Pd5PtCu4 (space group P4/mmm); r²SCAN; N(EF) 0.79 per eV per atom
Zr2NiAs (space group Amm2); r²SCAN; N(EF) 0.72 per eV per atom
Ti2V4Zn3N3 (space group C2/c); r²SCAN; N(EF) 0.52 per eV per atom
Sr3Pd2Ag9 (space group Immm); r²SCAN; N(EF) 0.35 per eV per atom
Y2SnS (space group R3m); r²SCAN; N(EF) 0.55 per eV per atom
Y2MgSn9 (space group P4/mmm); r²SCAN; N(EF) 0.44 per eV per atom
InSn2Bi (space group Pmmn); r²SCAN+rVV10; N(EF) 0.45 per eV per atom
YCo4Si6 (space group I-42m); r²SCAN; N(EF) 0.42 per eV per atom
Ni2Pt8Au (space group C2/m); r²SCAN; N(EF) 0.83 per eV per atom
Gd2TcGa6 (space group Fm-3m); r²SCAN; N(EF) 0.35 per eV per atom
Fe3Ni2 (space group Immm); r²SCAN; N(EF) 0.64 per eV per atom
Hf6ZnSn2 (space group P-62m); r²SCAN; N(EF) 0.69 per eV per atom
Zr2PtGa3 (space group Fmmm); r²SCAN; N(EF) 0.39 per eV per atom
ordered CuSe1.5S0.5 (space group Pm); r²SCAN; N(EF) 0.46 per eV per atom
La3Pd2Ga2 (space group Pbcm); r²SCAN; N(EF) 0.58 per eV per atom
Eu3Bi2S4F4 (space group I4/mmm); r²SCAN+rVV10; N(EF) 1.09 per eV per atom
LaPt3Ga5 (space group Pnma); r²SCAN; N(EF) 0.34 per eV per atom
Y3Co6Ga2 (space group Im-3m); r²SCAN; N(EF) 0.97 per eV per atom
Ba2IrSi (space group R3m); r²SCAN+rVV10; N(EF) 0.84 per eV per atom
CrPt8Ga2 (space group C2/m); r²SCAN; N(EF) 0.72 per eV per atom
HoMnGe (space group Pnma); r²SCAN; N(EF) 0.82 per eV per atom
CaY5In6 (space group Immm); r²SCAN; N(EF) 0.46 per eV per atom
YMg2ZrAu4 (space group P4/mmm); r²SCAN; N(EF) 0.51 per eV per atom
AgZn4Ga (space group C2/m); r²SCAN; N(EF) 0.26 per eV per atom